Simulation summary

Calculations on MgSe3Sn2 in P-3m1 with PBEsol yield a unit cell volume of 147.4 Å³ and a number of atoms in the cell of 6.
With PBEsol, we obtain for ordered AlP0.5As0.25Sb0.25 in Pm a unit cell volume of 185.0 Å³, a number of atoms in the cell of 8 and a volume per atom of 23.12 Å³.
Calculations on Mn2P2Zr in I4/mmm with PBEsol yield a unit cell volume (Z = 2) of 129.7 Å³.
Calculations on Ag3VO4 in C2/c with PET-OMAD-S+D3(BJ) (machine-learned potential) yield a unit cell volume of 427.9 Å³ and a number of atoms in the cell of 32.
Calculations on lanthanum trifluoride in P6_3/mmc with r2SCAN+rVV10 yield a unit cell volume of 108.6 Å³, a number of atoms in the cell of 8 and a volume per atom of 13.58 Å³.
Calculations on AlHf2LiO6 in Pmm2 with PW91 yield a unit cell volume of 129.0 Å³ and a number of atoms in the cell of 10.
With HSE06, we obtain for CuLuS3Sr in Cmcm a unit cell volume (24 atoms) of 509.8 Å³.
With r2SCAN, we obtain for Ge2HfN4 in C2/m a unit cell volume of 685.4 Å³ and a number of atoms in the cell of 56.
With HSE06+D3, we obtain for AuF48N8O16P7 in Cmmm a unit cell volume of 2021 Å³, a number of atoms in the cell of 160 and a volume per atom of 12.63 Å³.
With AM05, we obtain for CoIr in R-3m (remark: not the ground state) a unit cell volume (hexagonal axes) of 74.01 Å³, a number of formula units Z of 3 and a volume per atom of 12.33 Å³.
With r2SCAN, we obtain for Al2Co3Mn in P-3m1 a unit cell volume of 137.0 Å³ and a number of atoms in the cell of 12.
Calculations on PbSnTe2 in R-3m with MACE-MPA-0 (machine-learned potential) yield a unit cell volume (hexagonal axes) of 409.6 Å³ and a number of formula units Z of 3.